Simulation summary

Task: estimate the r²SCAN result for TiCrP in P-62m, no. 189.
Answer: unit cell volume 113.9 Å³ and number of formula units Z 3

Task: estimate the LDA result for CuZn2InSe4 in I-42m.
Answer: volume of the unit cell 363.4 Å³ and number of atoms in the cell 16